Calculated properties

* Fe₂O(SO₄)₂ in Cmce: r2SCAN+U G 28 GPa, tensile modulus 70 GPa
* Lu2Se2S in R-3m, (11-20) surface: r2SCAN+rVV10 surface semilocal ionization energy 5.70 eV, surface electron affinity (semilocal DFT) 3.93 eV
* Ti2VRh9 in P4/mmm: r2SCAN real part of the dielectric function at 633 nm -0.56, imaginary part of the dielectric constant at a wavelength of 633 nm 49
* InAs/In0.0625Al0.375Ga0.5625As0.1875Sb0.8125 on InP(001): HSE06+SOC conduction band offset of In₀.₀₆₂₅Al₀.₃₇₅Ga₀.₅₆₂₅As₀.₁₈₇₅Sb₀.₈₁₂₅ with respect to InAs 1.15 eV, valence band offset of InAs with respect to In₀.₀₆₂₅Al₀.₃₇₅Ga₀.₅₆₂₅As₀.₁₈₇₅Sb₀.₈₁₂₅ -0.440 eV, theoretical band gap of InAs 0.319 eV, theoretical band gap of In₀.₀₆₂₅Al₀.₃₇₅Ga₀.₅₆₂₅As₀.₁₈₇₅Sb₀.₈₁₂₅ 1.03 eV
* In₈N₅As₃ in P3m1: LDA D(E) averaged from about 0.4 eV below to about 0.4 eV above E_F 0.110 states/eV per atom
* CrRuF₈ in P1̄: r2SCAN+U+rVV10 G 23 GPa, tensile modulus 56 GPa
* NbPd₅As in P4/mmm: r2SCAN bare Drude plasma energy 2.70 eV, unscreened plasma energy (minimum over polarisation directions) 2.09 eV, lowest bulk plasmon energy 21.16 eV, quasi-static Q_LSPR (−ε_1/ε_2) at 633 nm 0.06, percentage of solar radiation absorbed by an opaque slab 41 %, visible light transmission (VLT) through a 10 nm film 17 %
* Y₄Ti₃O₁₂ in P1̄: r2SCAN+SOC valence-band spin-splitting energy 0.00 meV, valence-band spin-splitting coefficient α 0.00 eV Å, spin-splitting energy ΔE (CB) 0.00 meV, spin-splitting coefficient α for conduction electrons 0.00 eV Å
* CaPdF₄ in I4/mcm, free holes: HSE06+SOC (remark: The holes are so heavy that they may hop rather than move in bands, which the calculation assumes) thermoelectric power at 300 K and a carrier density of 1e+18 cm⁻³ 810 μV K⁻¹, thermoelectric power at 300 K and a carrier density of 1e+19 cm⁻³ 611 μV K⁻¹, thermoelectric power at 300 K and a carrier density of 1e+20 cm⁻³ 413 μV K⁻¹, thermoelectric power at 300 K and a carrier density of 1e+21 cm⁻³ 217 μV K⁻¹
* zinc hexafluorosilicate (ZnSiF₆) in R3̄: r2SCAN 15 component of the elastic stiffness tensor in Voigt notation -11.8 GPa
* double-layer CdBr₂: r2SCAN+rVV10 (remark: this method failed a lab check: normal stiffness) perpendicular interlayer spring constant per unit area (k_⊥) 38.2 GPa/nm
* Fe(SeO₃)F in P2₁/c, absolute temperature 600 K: r2SCAN+U phonon frequency at 50% of cumulative κ_lat (grain size 100 nm) 62 cm^-1, phonon frequency at 90% of cumulative κ_lat (grain size 100 nm) 270 cm^-1